{"compound": "Ca7Cu8NiO16", "space_group": "Pmm2", "method": "hybrid DFT (HSE06)", "magnetic moment [μB per formula unit]": 2.00}
{"compound": "cubic PdGeSe", "space_group": "P2_13", "method": "DFT (r2SCAN)", "magnetic moment [μB per formula unit]": 0.00}
{"compound": "monoclinic Cs12Pb11GeBr24Cl12", "space_group": "Cm", "method": "HSEsol", "magnetic moment [μB per formula unit]": 0.00}
{"compound": "hexagonal UGa2", "space_group": "P6/mmm", "method": "DFT (PBEsol)", "remark": "doubtful: the cell's symmetry or starting geometry may have kept it from a lower structure; other calculations of this phase find no net moment", "magnetic moment [μB per formula unit]": 2.08}
{"compound": "monoclinic Pb2MnBr6", "space_group": "C2/m", "method": "r2SCAN+U+rVV10", "magnetic moment [μB per formula unit]": 0.00}
{"compound": "tetragonal Fe14InSi", "space_group": "P4/mmm", "method": "DFT (r2SCAN)", "magnetic moment [μB per formula unit]": 37.46}
{"compound": "monoclinic BaSiN2", "space_group": "C2/c", "method": "r2SCAN+rVV10", "magnetic moment [μB per formula unit]": 0.00}
{"compound": "tetragonal Ti4CrGa3", "space_group": "I4/mcm", "method": "DFT (r2SCAN)", "magnetic moment [μB per formula unit]": 3.05}